crystal & method & remark & vibrational entropy at 300 K [k_B per atom] & zero-point energy (ZPE) [meV per atom] \\
\hline
non-crystalline W₃₀Ni₂₅P₂₅Ta₂₀ & r2SCAN & a learned potential made the glass & 3.85 & 36.2 \\
84.4HfO₂-9.8Nb₂O₅-5.8La₂O₃ glass (mol%) & r2SCAN+rVV10 & a learned potential made the glass & 2.49 & 66.9 \\